Computed values

When Sc6GeSi2S3 (C2/m) is calculated with r²SCAN, the real part ε_1 of the complex permittivity for 633 nm light is 3.4 and the ε_2 at 633 nm is 14.